Simulation summary

[r2SCAN+rVV10] ScH₂Cl₃ (P6₃/mmc): magnitude of the H quadrupole coupling constant = 0.225 MHz, highest pure quadrupole resonance frequency of hydrogen = 0.169 MHz, EFG Vzz (Cl) = -6.98 ×10²¹ V/m², EFG asymmetry parameter η at the Cl site = 0.11, magnitude of the Cl quadrupole coupling constant = 13.8 MHz, highest pure quadrupole resonance frequency of chlorine = 6.91 MHz